* B1 SrO: revPBE+D3(BJ) conventional cell volume 139.7 Å³, number of atoms in the cell 8
* RaSeF (space group #12): r2SCAN+rVV10 conventional cell volume 311.6 Å³, number of formula units Z 4
* K2Mn3(AsO4)3 (space group #15): r2SCAN+U conventional cell volume (80 atoms) 1039 Å³
* CuPtS2 (space group #47): r2SCAN+rVV10 conventional cell volume (4 atoms) 72.72 Å³, volume per atom 18.18 Å³
* Mg3ZnSi2O8 (space group R-3m): PBEsol conventional cell volume (hexagonal axes, 42 atoms) 398.2 Å³
* CdHgZn5S7 (space group #160): PBEsol conventional cell volume (hexagonal axes) 871.7 Å³, number of formula units Z 3, volume per atom 20.76 Å³
* Y3HfO (space group Pm-3m): LAK conventional cell volume (Z = 1) 118.1 Å³
* V5GaC2 (space group #71): r²SCAN conventional cell volume 181.0 Å³, number of formula units Z 2
* YFe5B2 (space group #71): r²SCAN conventional cell volume (Z = 2) 188.3 Å³
* Hf4Pt2In5 (space group P2/m): r²SCAN conventional cell volume (Z = 1) 231.8 Å³
* Ca3SrTa2O9 (space group #176): PBEsol conventional cell volume 436.5 Å³, number of formula units Z 2
* Zn2SiS4 (space group #121): HSE06 conventional cell volume (Z = 2) 295.1 Å³, volume per atom 21.08 Å³
* Cd3HgO4 (space group #221): r²SCAN conventional cell volume 107.0 Å³, number of formula units Z 1
* alpha-PbO2 (space group #60): PBEsol conventional cell volume (12 atoms) 164.1 Å³
* FeAm3O6 (space group Cmc21): r2SCAN+U conventional cell volume (Z = 4) 578.4 Å³
* SnSiGe2O8 (space group #2): rigid-ion Morse (force field) conventional cell volume 116.7 Å³, number of atoms in the cell 12